Simulation summary

crystal & space group & method & E_surf [J/m^2] \\
\hline
(10-12) BaCuP surface & P63/mmc & r²SCAN+rVV10 & 0.80 \\